Crystal & Space group & Functional & Remark & Result \\
\hline
ZrMoN2 & #164 & WC & - & volume of the unit cell 43.84 Å³; number of atoms in the cell 4; volume per atom 10.96 Å³ \\
Al2SnTe & #122 & PET-OMat-S (machine-learned potential) & - & volume of the unit cell (Z = 4) 498.0 Å³ \\
Ba3HfTiSnO9 & #156 & MACE-MPA-0+D3(BJ) (machine-learned potential) & - & volume of the unit cell (15 atoms) 208.3 Å³ \\
InGa2P3 & #44 & GFN1-xTB (tight binding) & - & volume of the unit cell (12 atoms) 280.6 Å³ \\
Mg2Cd3Te5 & #119 & OFR2 & - & volume of the unit cell 672.7 Å³; number of formula units Z 2; volume per atom 33.64 Å³ \\
VNiCu & #44 & PET-OMat-S (machine-learned potential) & - & volume of the unit cell 70.73 Å³; number of atoms in the cell 6 \\
BaSrLa2CoTe2O12 & R3 & hybrid DFT (HSE06) & - & volume of the unit cell (hexagonal axes) 766.8 Å³; number of atoms in the cell 57 \\
Zr2SnSe5 & P3m1 & r2SCAN+rVV10 & - & volume of the unit cell (Z = 1) 214.7 Å³; volume per atom 26.84 Å³ \\
In3AlP4 & Cm & DFT-PBEsol & - & volume of the unit cell (16 atoms) 384.6 Å³ \\
In2GaAlSb4 & #6 & PET-OMat-S (machine-learned potential) & - & volume of the unit cell 265.7 Å³; number of atoms in the cell 8 \\
Ti2SnS & #160 & DFT (r2SCAN) & - & volume of the unit cell (hexagonal axes) 211.7 Å³; number of formula units Z 3 \\
La8P4S3 & #12 & r2SCAN+rVV10 & - & volume of the unit cell 842.1 Å³; number of formula units Z 2 \\
CuSc5Hf2Ta8O32 & #3 & hybrid DFT (HSE06) & - & volume of the unit cell 563.0 Å³; number of atoms in the cell 48 \\
InAl2TiO6 & R-3 & r2SCAN+U & - & volume of the unit cell (hexagonal axes, 60 atoms) 715.2 Å³ \\
GaAlInB2N5 & Cm & DFT (LDA) & - & volume of the unit cell (20 atoms) 184.5 Å³ \\
AuCrO2 & #166 & SevenNet-l3i5 (machine-learned potential) & not the ground state & volume of the unit cell (hexagonal axes) 152.2 Å³; number of formula units Z 3 \\
BiCoMn2O6 & #14 & r2SCAN+U+rVV10 & - & volume of the unit cell 895.2 Å³; number of formula units Z 8 \\
Al2Mo & Fm-3m & rSCAN & doubtful & volume of the unit cell 225.5 Å³; number of formula units Z 4 \\
PbMoF6 & R-3 & DFT-PBEsol & doubtful: two programs disagree under PBEsol & volume of the unit cell (hexagonal axes) 422.3 Å³; number of formula units Z 3 \\
TlTaO3 & #57 & SevenNet-l3i5 (machine-learned potential) & - & volume of the unit cell 389.8 Å³; number of atoms in the cell 20 \\
Y2AuZn16 & #160 & DFT (r2SCAN) & - & volume of the unit cell (hexagonal axes, 57 atoms) 889.8 Å³; volume per atom 15.61 Å³ \\
Cs2SnH6 & #164 & hybrid DFT (HSE06) & - & volume of the unit cell (Z = 1) 167.7 Å³ \\
HfTi5O6 & #174 & DFT-PBEsol & - & volume of the unit cell (12 atoms) 125.9 Å³; volume per atom 10.50 Å³ \\
Sc3TaN4 & #65 & DFT (r2SCAN) & - & volume of the unit cell 176.3 Å³; number of formula units Z 2 \\